At the PBE level, KB2F7 (C2) shows a conventional cell volume (Z = 2) of 370.2 Å³. At the PBE level, KMg3ZnAsO3 (Amm2) shows a conventional cell volume (18 atoms) of 319.9 Å³. According to LDA, Ti₄C₂SSe (P6̄m2) has a conventional cell volume of 98.54 Å³ and a number of formula units Z of 1. According to PET-MAD-S 1.6 (machine-learned potential), Ti4AlSi3 (I4/mmm) has a conventional cell volume of 235.6 Å³ and a number of formula units Z of 2.